DFT results

## Nb3SCl7 (P3m1)
r²SCAN+rVV10 results
quadrupole coupling size (S): 3.19 MHz
highest NQR line (S): 1.60 MHz

## Pb3ZrTi2O9 (Cm), fluorine substitutional on oxygen (FO), 2a site, fractional coordinates 0.12, 0, 0.66, growth limit where the defect forms most readily
r²SCAN with HSE06 band edges results
remark: further charges may be stable
formation energy with Fermi level in mid gap: -0.14 eV

## Ba6SrZr(BO3)6 (R-3), nitrogen substitutional on oxygen (NO), 18f site at (0.04, 0.15, 0.38), most favorable growth conditions for the defect
r²SCAN with HSE06 band edges results
formation energy with Fermi level at valence band top (charge +1): 1.59 eV
formation energy with Fermi level at valence band top (charge 0): 2.33 eV
formation energy with Fermi level at valence band top (charge -1): 4.51 eV

## K2CaInSb2 (Ibam)
r²SCAN+rVV10 results
permittivity at 633 nm (ε1): 8.0
permittivity at 633 nm (ε2): 8.3

## amorphous 50.4Ta2O5-49.6GeO2 (mol%)
r²SCAN+rVV10 results
remark: a learned potential made the glass
mean Born charge (Ge): 3.89 e
mean Born charge (O): -2.25 e
mean Born charge (Ta): 5.95 e

## MoMnP2 (P63/mmc)
r²SCAN results
log moment slope with log volume: 1.86
hydrostatic bulk modulus: 144 GPa

## Na3AgS2 (Ibam)
r²SCAN results
mean on site force constant (Na): 42 N/m
mean on site force constant (Ag): 83 N/m
mean on site force constant (S): 94 N/m

## RbTlGa2Te3 (P2/m), (111) surface
r²SCAN+rVV10 results
surface energy: 0.33 J/m²

## Na5InSe4 (P21/m)
r²SCAN+rVV10 results
energy above hull: 0.0 meV/atom
cohesive energy: 3.09 eV/atom
density: 3.53 g/cm³

## IrRuNiSi3 (Pm)
MACE-MPA-0 (machine-learned potential) results
shear modulus (Hill average): 62.05 GPa
Young's modulus (Hill average): 165.8 GPa
Poisson's ratio (Hill average): 0.336
longitudinal speed of sound in a polycrystal: 5.188 km/s
transverse speed of sound in a polycrystal: 2.576 km/s
elastic Debye temperature: 366.9 K

## TlAcTeO6 (P-31c)
HSE06 results
calculated least direct gap: 3.49 eV
calculated band gap with spin-orbit coupling: 3.45 eV
calculated least direct gap with spin-orbit coupling: 3.45 eV

## Zr5CoSb3 (P63/mcm), (10-11) face, Sb termination above Zr and, on the other side, Zr2Co termination above Sb
r²SCAN results
mean surface energy: 1.51 J/m²
mean tensile surface stress averaged over directions: 1.8 N/m

## BaSr2MgSi2O8 (P-3m1), lithium substitutional on magnesium (LiMg), at the defect's most favorable μ limit
r²SCAN with HSE06 band edges results
remark: further charges may be stable
formation energy with Fermi level in mid gap: -0.81 eV

## Heusler Co2TiSn (Fm-3m), (110) face
PBEsol results
surface energy: 1.83 J/m²

## Pt2TiO6 (Pbcn)
r²SCAN+U results
shear modulus: 101 GPa
Young's modulus: 265 GPa

## RbAgAuBr6 (P1)
r²SCAN+rVV10 results
magnetisation: 0.039 T

## Sr5Cr5O14 (R-3m)
r²SCAN+U results
log moment slope with log volume: 0.18
hydrostatic bulk modulus: 128 GPa

## AgRhPuO6 (C2/c)
r²SCAN results
site moments (Ag): 0.05 μB
site moments (Pu): 1.32 μB

## Hf6RuIr5 (P2/m)
r²SCAN results
formation energy: -0.95 eV per atom

## Sc2CoNiGa4 (Amm2)
r²SCAN results
bulk modulus: 120 GPa

## Mn2FePdNi2 (P4mm), (110) face, t_film = 5.8 Å
r²SCAN results
calculated band gap: 0.00 eV

## HfTaNbWSi2 (Amm2)
r²SCAN results
calculated band gap: 0.00 eV

## HfSeHBr, neutral Hf vacancy in a sheet, 36-atom cell
EV93 results
remark: doubtful
electron affinity: 5.08 eV

## Ag2CdSnSe4 (I-42m)
r²SCAN+rVV10 results
field gradient Vzz (Ag): -3.19 ×10²¹ V/m²
field gradient's asymmetry (Ag): 0.00
field gradient Vzz (Cd): 3.31 ×10²¹ V/m²
field gradient's asymmetry (Cd): 0.00
field gradient Vzz (Sn): 0.49 ×10²¹ V/m²
field gradient's asymmetry (Sn): 0.00

## Sc2Ni6B (Fm-3m)
r²SCAN results
density of states within about 0.2 eV of the Fermi level: 0.696 states/eV per atom

## monoclinic CaGa4O7(20-1)/hexagonal BaAgP(0001) junction
r²SCAN+rVV10 results
shortest distance across: 2.30 Å

## ordered Mg0.5Zn0.5O (R3m), ε_[11-20] = -1.5%, uniaxial
PET-OMat-S+D3(BJ) (machine-learned potential) results
volume: 12.0 Å³ per atom

## La3ZnO (Imma), neutral lanthanum antisite on the zinc site (LaZn), supercell size: 30 atoms
r²SCAN results
density of states within about 0.4 eV of the Fermi level: 0.728 states/eV per atom

## Li2BaGeTeS3 (Cm)
r²SCAN+rVV10 results
hole mass (at 19° from the normal to the bc plane): 0.58 m_e
hole mass (along b): 1.1 m_e
hole mass (at 19° from c): 2.3 m_e

## La2RhIrB2N2 (P-4m2)
PBEsol + SOC results
electron phonon coupling lambda: 0.32
three lowest branches share of lambda: 17 %
superconducting temperature: 0.00 K
superconducting temperature anisotropic: 0.00 K
Sommerfeld coefficient with phonon enhancement: 5.9 mJ/(K² mol of formula units)
states of both spins at Fermi level: 0.24 per eV per atom

## monoclinic Ga2O3, carbon–lithium complex (C(O)–Li(i))
HSE06 results
net spin moment (charge +1): 0 μB
net spin moment (charge -1): 0 μB

## ordered Rb0.75K0.25Br (Pm-3m)
r²SCAN+rVV10 results
mean Bader basin volume (Rb): 29.1 Å³
mean Bader basin volume (K): 23.9 Å³
mean Bader basin volume (Br): 49.0 Å³